Crystal & Space group & Method & Result \\
\hline
Bi2Sn2Te2Se3 & P-3m1 & HSE06+D3 & theoretical minimum direct band gap 0.15 eV; mass per unit volume 7.39 g/cm³; E$_{compound}$ − E$_{competing}$ phases 20 meV per atom \\
C$_8$H$_{18}$Cu$_2$I$_2$N$_2$ & P2$_1$/c & HSE & theoretical minimum direct band gap 4.12 eV; theoretical band gap with SOC 4.02 eV; theoretical E$_g$^dir (with SOC) 4.08 eV \\